Simulation summary

Within r2SCAN meta-GGA, Th2Pt5In4 (P3m1) is found to have a magnetic moment of 0.00 μB/formula unit.